DFT results

crystal & space group & theory & result \\
\hline
AgAuBr$_{4}$ & P2$_{1}$/c, #14 & rev-vdW-DF2 & unit cell volume 332.6 Å³; number of formula units Z 2 \\
Rb$_{2}$Zn$_{3}$(SeO$_{3}$)$_{4}$ & P2$_{1}$/c, #14 & HSE06+D3 & unit cell volume 1426 Å³; number of formula units Z 4; volume per atom 16.98 Å³ \\
TiZn$_{2}$ & Fd-3m, #227 & rev-vdW-DF2 & unit cell volume 356.5 Å³; number of formula units Z 8 \\
Mg2ZrN2 & P-3m1 & r2SCAN+rVV10 & unit cell volume 68.00 Å³; number of atoms in the cell 5 \\